When tetragonal Ag₆CdTe₄ (I-42m, No. 121) is calculated with r²SCAN+rVV10, the L* value is 69, the a* value is 1, the CIELAB yellow-blue coordinate b* is -5 and the chroma (C*ab) is 5.
When rhombohedral ZrTeS (R3m, No. 160) is calculated with r²SCAN+rVV10, the L* value is 69, the a* value is 7, the CIELAB yellow-blue coordinate b* is 18 and the chroma (C*ab) is 19.
We ran r2SCAN meta-GGA on Au6Ge2Sb (C2/m) and found that its L* value is 92, its a* value is -1, its CIELAB yellow-blue coordinate b* is 2 and its chroma (C*ab) is 2.
When HfRh2Pt (P4/mmm) is calculated with r2SCAN meta-GGA, the L* value is 72, the a* value is 7, the CIELAB yellow-blue coordinate b* is -13 and the chroma (C*ab) is 15.
When orthorhombic Sc₂Zn₃Ge₃ (Pmmm, No. 47) is calculated with r2SCAN meta-GGA, the L* value is 85, the a* value is -1, the CIELAB yellow-blue coordinate b* is 0.00 and the chroma (C*ab) is 1.
When orthorhombic Ti₅H₆ (Immm, No. 71) is calculated with r2SCAN meta-GGA, the L* value is 76, the a* value is 1, the CIELAB yellow-blue coordinate b* is 0.00 and the chroma (C*ab) is 1.
We ran r2SCAN meta-GGA on tetragonal Fe₂TiAl (P4/mmm, No. 123) and found that its L* value is 76, its a* value is -1, its CIELAB yellow-blue coordinate b* is 0.00 and its chroma (C*ab) is 1.
When orthorhombic Hf₃Ag₂In₃ (Immm, No. 71) is calculated with r2SCAN meta-GGA, the L* value is 78, the a* value is 1, the CIELAB yellow-blue coordinate b* is 1 and the chroma (C*ab) is 1.
When Ca2Cu3AuSn4 (P-4m2) is calculated with r2SCAN meta-GGA, the L* value is 73, the a* value is 14, the CIELAB yellow-blue coordinate b* is -3 and the chroma (C*ab) is 14.
When tetragonal Nd₂BiN (P4/nmm, No. 129) is calculated with r²SCAN+rVV10, the L* value is 68, the a* value is -1, the CIELAB yellow-blue coordinate b* is -1 and the chroma (C*ab) is 2.
When BaPd6As2 (P4/mmm) is calculated with r2SCAN meta-GGA, the L* value is 82, the a* value is -4, the CIELAB yellow-blue coordinate b* is 6 and the chroma (C*ab) is 7.
We ran r2SCAN meta-GGA on trigonal Pd₇Cu₄Sn (P-3m1, No. 164) and found that its L* value is 82, its a* value is 1, its CIELAB yellow-blue coordinate b* is 6 and its chroma (C*ab) is 6.